Calculated properties

rhombohedral VNa3H6 (R-3) was studied in PBEsol, where its unit cell volume (hexagonal axes) equals 347.7 Å³ and its number of atoms in the cell equals 30. orthorhombic Pd2HfMg (Cmmm) was studied in HSE12, where its unit cell volume (Z = 2) equals 140.4 Å³ and its volume per atom equals 17.55 Å³. Within r2SCAN, tetragonal Hf3Si (I-4) is found to have a unit cell volume (Z = 8) of 634.8 Å³ and a volume per atom of 19.84 Å³. tetragonal AlIn5N6 (P-4m2) was studied in PET-OMAD-S (machine-learned potential), where its unit cell volume equals 174.8 Å³ and its number of atoms in the cell equals 12. Within MACE-MPA-0 (machine-learned potential), VRu3Si2 (P4/mmm) is found to have a unit cell volume (Z = 1) of 77.41 Å³. tetragonal Rb2GeClBr5 (I4mm) was studied in PET-OMat-S (machine-learned potential), where its unit cell volume (Z = 2) equals 620.4 Å³. orthorhombic SnTi3 was studied in PET-OMat-S (machine-learned potential), where its unit cell volume equals 288.7 Å³, its number of atoms in the cell equals 16 and its volume per atom equals 18.04 Å³. Within r2SCAN+rVV10, trigonal MnFr2Te2S6 (P-3c1) is found to have a unit cell volume (Z = 2) of 680.2 Å³. Within r2SCAN, tetragonal PdFe3 (P4/mmm) is found to have a unit cell volume (4 atoms) of 51.20 Å³. Within PBEsol, tetragonal Ga4AsPSb2 (I-4) is found to have a unit cell volume (16 atoms) of 394.4 Å³ and a volume per atom of 24.65 Å³. rhombohedral GeC (R-3m) was studied in PBEsol, where its unit cell volume (hexagonal axes, 12 atoms) equals 146.9 Å³ and its volume per atom equals 12.24 Å³. Within PBEsol, monoclinic SnGeSi5C5 (Cm) is found to have a unit cell volume of 402.1 Å³ and a number of formula units Z of 2.